First-principles data

formula	space group	system	method	result
zinc gallium oxide	Imma	(110) facet, a half layer of Ga termination above ZnGaO$_4$	DFT-r2SCAN	perpendicular relaxation of the outermost gallium atoms away from the slab's central plane -0.85 angstrom
Sr2MgH6	P-3m1	(01-11) surface, ending in 2 H over H	DFT-r2SCAN	perpendicular relaxation of the outermost hydrogen atoms away from the slab's central plane -0.14 angstrom
calcium difluoride	Fm$\bar{3}$m	(111) facet, F termination above Ca	DFT-r2SCAN	perpendicular relaxation of the outermost fluorine atoms away from the slab's central plane 0.00 angstrom
rock-salt lanthanum monoarsenide	-	(111) facet, a half layer of La termination above As	r2SCAN+rVV10	perpendicular relaxation of the outermost lanthanum atoms away from the slab's central plane -0.36 angstrom
YPdIn	P$\bar{6}$2m	(10$\bar{1}$0) facet, a half layer of YPdIn termination above In	DFT-r2SCAN	perpendicular relaxation of the outermost indium atoms away from the slab's central plane 0.10 angstrom; perpendicular relaxation of the outermost palladium atoms away from the slab's central plane -0.28 angstrom; perpendicular relaxation of the outermost yttrium atoms away from the slab's central plane -0.33 angstrom
BiInS$_3$	Pnma	(001) facet, S termination above Bi	r2SCAN+rVV10	perpendicular relaxation of the outermost sulfur atoms away from the slab's central plane 0.03 angstrom
Sr4SnSe5	I4	(110) surface, ending in half a plane of SnSe over SrSe	r2SCAN+rVV10	perpendicular relaxation of the outermost tin atoms away from the slab's central plane -0.26 angstrom; perpendicular relaxation of the outermost selenium atoms away from the slab's central plane -0.05 angstrom
Sr$_2$RuRhSi$_2$	P$\bar{4}$m2	(001) facet, Sr termination above Si	DFT-r2SCAN	perpendicular relaxation of the outermost strontium atoms away from the slab's central plane 0.00 angstrom